{"formula": "Sr3Au4Ge4", "sg": "Immm", "xc": "DFT (r2SCAN)", "energy above the convex hull [meV atom⁻¹]": 41, "cohesive energy (E_coh) [eV per atom]": 3.75, "Fermi-level density of states [per eV per atom]": 0.48, "bare Sommerfeld coefficient [mJ/(mol K²)]": 12.5, "mass density [g/cm3]": 8.50, "spin-orbit-corrected formation energy per atom [eV per atom]": -0.626}
{"formula": "Sc2GeTe", "sg": "P63/mmc", "xc": "DFT (r2SCAN)", "energy above the convex hull [meV atom⁻¹]": 0.0, "cohesive energy (E_coh) [eV per atom]": 4.76, "Fermi-level density of states [per eV per atom]": 0.15, "bare Sommerfeld coefficient [mJ/(mol K²)]": 1.40, "mass density [g/cm3]": 5.14, "spin-orbit-corrected formation energy per atom [eV per atom]": -1.200}
{"formula": "Al1 La2 Ni9", "sg": "Cmmm, orthorhombic", "xc": "DFT (r2SCAN)", "energy above the convex hull [meV atom⁻¹]": 4, "cohesive energy (E_coh) [eV per atom]": 4.77, "Fermi-level density of states [per eV per atom]": 0.70, "bare Sommerfeld coefficient [mJ/(mol K²)]": 19.7, "mass density [g/cm3]": 8.07}
{"formula": "CeAu4Cd2", "sg": "I4/mmm", "xc": "DFT (r2SCAN)", "energy above the convex hull [meV atom⁻¹]": 0.0, "cohesive energy (E_coh) [eV per atom]": 3.38, "Fermi-level density of states [per eV per atom]": 0.44, "bare Sommerfeld coefficient [mJ/(mol K²)]": 7.35, "mass density [g/cm3]": 13.32, "spin-orbit-corrected formation energy per atom [eV per atom]": -0.556}
{"formula": "Ga2 Hf3 Ir2 Ni1 Zn1", "sg": "Amm2, orthorhombic", "xc": "DFT (r2SCAN)", "energy above the convex hull [meV atom⁻¹]": 31, "cohesive energy (E_coh) [eV per atom]": 5.80, "Fermi-level density of states [per eV per atom]": 0.64, "bare Sommerfeld coefficient [mJ/(mol K²)]": 13.50, "mass density [g/cm3]": 13.48, "spin-orbit-corrected formation energy per atom [eV per atom]": -0.790}
{"formula": "Nb3 V2 W4", "sg": "P-3m1, trigonal", "xc": "DFT (r2SCAN)", "energy above the convex hull [meV atom⁻¹]": 65, "cohesive energy (E_coh) [eV per atom]": 6.73, "Fermi-level density of states [per eV per atom]": 0.83, "bare Sommerfeld coefficient [mJ/(mol K²)]": 17.73, "mass density [g/cm3]": 12.96, "spin-orbit-corrected formation energy per atom [eV per atom]": 0.001}
{"formula": "ordered BaCuSb0.5P0.5", "sg": "P-6m2, hexagonal", "xc": "r²SCAN+rVV10", "energy above the convex hull [meV atom⁻¹]": 41, "cohesive energy (E_coh) [eV per atom]": 4.00, "Fermi-level density of states [per eV per atom]": 0.16, "bare Sommerfeld coefficient [mJ/(mol K²)]": 1.14, "mass density [g/cm3]": 5.91, "spin-orbit-corrected formation energy per atom [eV per atom]": -0.826}
{"formula": "Pd9 Sb1 Zr2", "sg": "P4/mmm, tetragonal", "xc": "DFT (r2SCAN)", "energy above the convex hull [meV atom⁻¹]": 22, "cohesive energy (E_coh) [eV per atom]": 4.92, "Fermi-level density of states [per eV per atom]": 0.30, "bare Sommerfeld coefficient [mJ/(mol K²)]": 8.6, "mass density [g/cm3]": 10.86, "spin-orbit-corrected formation energy per atom [eV per atom]": -0.681}
{"formula": "ScCoSi2", "sg": "Pnma", "xc": "DFT (r2SCAN)", "energy above the convex hull [meV atom⁻¹]": 49, "cohesive energy (E_coh) [eV per atom]": 5.20, "Fermi-level density of states [per eV per atom]": 0.20, "bare Sommerfeld coefficient [mJ/(mol K²)]": 1.92, "mass density [g/cm3]": 4.81}
{"formula": "Au3Sb2", "sg": "C2/c", "xc": "DFT (r2SCAN)", "energy above the convex hull [meV atom⁻¹]": 46, "cohesive energy (E_coh) [eV per atom]": 3.06, "Fermi-level density of states [per eV per atom]": 0.37, "bare Sommerfeld coefficient [mJ/(mol K²)]": 4.40, "mass density [g/cm3]": 11.55, "spin-orbit-corrected formation energy per atom [eV per atom]": 0.005}
{"formula": "Ag12 Al6 Zn1", "sg": "R-3, rhombohedral", "xc": "DFT (r2SCAN)", "energy above the convex hull [meV atom⁻¹]": 32, "cohesive energy (E_coh) [eV per atom]": 3.05, "Fermi-level density of states [per eV per atom]": 0.24, "bare Sommerfeld coefficient [mJ/(mol K²)]": 10.6, "mass density [g/cm3]": 8.11}
{"formula": "Sc3ZrB8", "sg": "P6/mmm", "xc": "DFT (r2SCAN)", "energy above the convex hull [meV atom⁻¹]": 4, "cohesive energy (E_coh) [eV per atom]": 6.55, "Fermi-level density of states [per eV per atom]": 0.24, "bare Sommerfeld coefficient [mJ/(mol K²)]": 6.7, "mass density [g/cm3]": 4.28}
{"formula": "Ca5 Sr1 Zn6", "sg": "Cmmm, orthorhombic", "xc": "DFT (r2SCAN)", "energy above the convex hull [meV atom⁻¹]": 36, "cohesive energy (E_coh) [eV per atom]": 1.96, "Fermi-level density of states [per eV per atom]": 0.64, "bare Sommerfeld coefficient [mJ/(mol K²)]": 18.2, "mass density [g/cm3]": 3.73}
{"formula": "Ag2 Au2 Zn5", "sg": "C2/m, monoclinic", "xc": "DFT (r2SCAN)", "energy above the convex hull [meV atom⁻¹]": 68, "cohesive energy (E_coh) [eV per atom]": 2.30, "Fermi-level density of states [per eV per atom]": 0.24, "bare Sommerfeld coefficient [mJ/(mol K²)]": 4.95, "mass density [g/cm3]": 10.89, "spin-orbit-corrected formation energy per atom [eV per atom]": -0.089}
{"formula": "Cu1 Fe3 Sc2", "sg": "P63/mmc, hexagonal", "xc": "DFT (r2SCAN)", "energy above the convex hull [meV atom⁻¹]": 66, "cohesive energy (E_coh) [eV per atom]": 4.44, "Fermi-level density of states [per eV per atom]": 0.70, "bare Sommerfeld coefficient [mJ/(mol K²)]": 9.90, "mass density [g/cm3]": 6.03}
{"formula": "Ba8 P5", "sg": "C2/m, monoclinic", "xc": "r²SCAN+rVV10", "energy above the convex hull [meV atom⁻¹]": 98, "cohesive energy (E_coh) [eV per atom]": 3.85, "Fermi-level density of states [per eV per atom]": 0.21, "bare Sommerfeld coefficient [mJ/(mol K²)]": 6.5, "mass density [g/cm3]": 3.66}
{"formula": "Fe6AlGe", "sg": "P4/mmm", "xc": "DFT (r2SCAN)", "energy above the convex hull [meV atom⁻¹]": 5, "cohesive energy (E_coh) [eV per atom]": 4.56, "Fermi-level density of states [per eV per atom]": 0.43, "bare Sommerfeld coefficient [mJ/(mol K²)]": 8.08, "mass density [g/cm3]": 7.44}
{"formula": "Au5 Sr1", "sg": "P6/mmm, hexagonal", "xc": "DFT (r2SCAN)", "energy above the convex hull [meV atom⁻¹]": 0.0, "cohesive energy (E_coh) [eV per atom]": 3.64, "Fermi-level density of states [per eV per atom]": 0.34, "bare Sommerfeld coefficient [mJ/(mol K²)]": 4.74, "mass density [g/cm3]": 13.92, "spin-orbit-corrected formation energy per atom [eV per atom]": -0.490}
{"formula": "Ir2 Pt1 Te6", "sg": "C2/m, monoclinic", "xc": "r²SCAN+rVV10", "energy above the convex hull [meV atom⁻¹]": 66, "cohesive energy (E_coh) [eV per atom]": 4.35, "Fermi-level density of states [per eV per atom]": 0.32, "bare Sommerfeld coefficient [mJ/(mol K²)]": 6.84, "mass density [g/cm3]": 10.1, "spin-orbit-corrected formation energy per atom [eV per atom]": -0.293}
{"formula": "C1 Fe2 Zn1", "sg": "R3m, rhombohedral", "xc": "DFT (r2SCAN)", "energy above the convex hull [meV atom⁻¹]": 179, "cohesive energy (E_coh) [eV per atom]": 4.44, "Fermi-level density of states [per eV per atom]": 0.31, "bare Sommerfeld coefficient [mJ/(mol K²)]": 2.96, "mass density [g/cm3]": 7.49}
{"formula": "La1 P2 Pt2 Sr1", "sg": "P63/mmc, hexagonal", "xc": "DFT (r2SCAN)", "energy above the convex hull [meV atom⁻¹]": 0.0, "cohesive energy (E_coh) [eV per atom]": 5.39, "Fermi-level density of states [per eV per atom]": 0.21, "bare Sommerfeld coefficient [mJ/(mol K²)]": 3.00, "mass density [g/cm3]": 8.69, "spin-orbit-corrected formation energy per atom [eV per atom]": -1.398}
{"formula": "Sr2AgSn", "sg": "Fm-3m", "xc": "DFT (r2SCAN)", "energy above the convex hull [meV atom⁻¹]": 65, "cohesive energy (E_coh) [eV per atom]": 2.96, "Fermi-level density of states [per eV per atom]": 0.61, "bare Sommerfeld coefficient [mJ/(mol K²)]": 5.72, "mass density [g/cm3]": 5.32, "spin-orbit-corrected formation energy per atom [eV per atom]": -0.529}
{"formula": "Al4 Mn1 Rh3", "sg": "Pmmm, orthorhombic", "xc": "DFT (r2SCAN)", "energy above the convex hull [meV atom⁻¹]": 39, "cohesive energy (E_coh) [eV per atom]": 5.16, "Fermi-level density of states [per eV per atom]": 0.35, "bare Sommerfeld coefficient [mJ/(mol K²)]": 6.64, "mass density [g/cm3]": 7.33}
{"formula": "Ag1 C1 La4", "sg": "C2/c, monoclinic", "xc": "DFT (r2SCAN)", "energy above the convex hull [meV atom⁻¹]": 71, "cohesive energy (E_coh) [eV per atom]": 4.50, "Fermi-level density of states [per eV per atom]": 0.78, "bare Sommerfeld coefficient [mJ/(mol K²)]": 11.10, "mass density [g/cm3]": 6.50}
{"formula": "LiAu2", "sg": "Cmcm", "xc": "DFT (r2SCAN)", "energy above the convex hull [meV atom⁻¹]": 1, "cohesive energy (E_coh) [eV per atom]": 3.23, "Fermi-level density of states [per eV per atom]": 0.21, "bare Sommerfeld coefficient [mJ/(mol K²)]": 1.47, "mass density [g/cm3]": 13.77, "spin-orbit-corrected formation energy per atom [eV per atom]": -0.428}
{"formula": "Pt3 Si1", "sg": "I4/mcm, tetragonal", "xc": "DFT (r2SCAN)", "energy above the convex hull [meV atom⁻¹]": 109, "cohesive energy (E_coh) [eV per atom]": 5.92, "Fermi-level density of states [per eV per atom]": 0.19, "bare Sommerfeld coefficient [mJ/(mol K²)]": 1.84, "mass density [g/cm3]": 17.28, "spin-orbit-corrected formation energy per atom [eV per atom]": -0.463, "experiment": "Pt3 Si1 (phase not stated): density = 17.549 g/cm³ (X-ray), formation enthalpy = -211 kJ/mol (298 K)"}
{"formula": "P2 Pd2 Zr1", "sg": "P-3m1, trigonal", "xc": "DFT (r2SCAN)", "energy above the convex hull [meV atom⁻¹]": 25, "cohesive energy (E_coh) [eV per atom]": 5.03, "Fermi-level density of states [per eV per atom]": 0.65, "bare Sommerfeld coefficient [mJ/(mol K²)]": 7.65, "mass density [g/cm3]": 7.34}
{"formula": "Nb5 O8 Ra1", "sg": "P4/m, tetragonal", "xc": "DFT (r2SCAN)", "energy above the convex hull [meV atom⁻¹]": 0.0, "cohesive energy (E_coh) [eV per atom]": 6.72, "Fermi-level density of states [per eV per atom]": 0.14, "bare Sommerfeld coefficient [mJ/(mol K²)]": 4.5, "mass density [g/cm3]": 7.41, "spin-orbit-corrected formation energy per atom [eV per atom]": -2.695}
{"formula": "Ag1 Ga10 La2", "sg": "I4/mmm, tetragonal", "xc": "DFT (r2SCAN)", "energy above the convex hull [meV atom⁻¹]": 0.0, "cohesive energy (E_coh) [eV per atom]": 3.46, "Fermi-level density of states [per eV per atom]": 0.25, "bare Sommerfeld coefficient [mJ/(mol K²)]": 7.7, "mass density [g/cm3]": 6.90}
{"formula": "AlB2-type DyGa2", "xc": "DFT (r2SCAN)", "energy above the convex hull [meV atom⁻¹]": 0.0, "Fermi-level density of states [per eV per atom]": 0.35, "bare Sommerfeld coefficient [mJ/(mol K²)]": 2.49, "mass density [g/cm3]": 8.12}
{"formula": "AuCu3-type ThSn3", "xc": "DFT (r2SCAN)", "energy above the convex hull [meV atom⁻¹]": 18, "cohesive energy (E_coh) [eV per atom]": 4.35, "Fermi-level density of states [per eV per atom]": 0.69, "bare Sommerfeld coefficient [mJ/(mol K²)]": 6.48, "mass density [g/cm3]": 9.15, "spin-orbit-corrected formation energy per atom [eV per atom]": -0.414, "experiment": "density = 9.3 g/cm³ (L12, 298 K, X-ray powder diffraction)"}
{"formula": "Pd1 Pt2 Sn4", "sg": "C2/m, monoclinic", "xc": "DFT (r2SCAN)", "energy above the convex hull [meV atom⁻¹]": 41, "cohesive energy (E_coh) [eV per atom]": 4.54, "Fermi-level density of states [per eV per atom]": 0.38, "bare Sommerfeld coefficient [mJ/(mol K²)]": 6.30, "mass density [g/cm3]": 10.69, "spin-orbit-corrected formation energy per atom [eV per atom]": -0.444}